First-principles data

Q: What does r2SCAN give for Ca2AgIn5 [Cmcm]?
A: The Bader volume averaged over Ca sites is 16.3 Å3, the Bader volume averaged over Ag sites is 33.2 Å3 and the Bader volume averaged over In sites is 29.3 Å3.

Q: What does r2SCAN give for Rh3NbTi4 [P4/mmm]?
A: The Bader volume averaged over Ti sites is 10.2 Å3, the Bader volume averaged over Nb sites is 20.4 Å3 and the Bader volume averaged over Rh sites is 20.5 Å3.

Task: estimate the r2SCAN result for ordered CsMg0.5Zn1.5F6 [R-3m].
Answer: Bader volume averaged over Cs sites 36.9 Å3, Bader volume averaged over Mg sites 4.4 Å3, Bader volume averaged over Zn sites 7.5 Å3 and Bader volume averaged over F sites 14.3 Å3

Q: What does r2SCAN+U give for FeBaBP2O9 [P-1]?
A: The Bader volume averaged over Ba sites is 23.9 Å3, the Bader volume averaged over Fe sites is 7.9 Å3, the Bader volume averaged over B sites is 1.2 Å3, the Bader volume averaged over P sites is 2.8 Å3 and the Bader volume averaged over O sites is 14.7 Å3.

Q: What does r2SCAN+U give for Co3P4O14 [P-1]?
A: The Bader volume averaged over Co sites is 9.6 Å3, the Bader volume averaged over P sites is 2.8 Å3 and the Bader volume averaged over O sites is 15.1 Å3.

Q: What does r2SCAN give for InRuCa4 [C2/c]?
A: The Bader volume averaged over Ca sites is 17.6 Å3, the Bader volume averaged over Ru sites is 37.9 Å3 and the Bader volume averaged over In sites is 65.3 Å3.

Q: What does r2SCAN+rVV10 give for C12H16Br2CuN4O2 [P-1]?
A: The Bader volume averaged over N sites is 13.9 Å3, the Bader volume averaged over H sites is 6.0 Å3, the Bader volume averaged over Cu sites is 11.6 Å3, the Bader volume averaged over C sites is 9.0 Å3, the Bader volume averaged over O sites is 13.9 Å3 and the Bader volume averaged over Br sites is 35.8 Å3.

Q: What does r2SCAN give for PdVTi2N [P4/mmm]?
A: The Bader volume averaged over Ti sites is 9.9 Å3, the Bader volume averaged over V sites is 11.2 Å3, the Bader volume averaged over Pd sites is 24.6 Å3 and the Bader volume averaged over N sites is 10.7 Å3.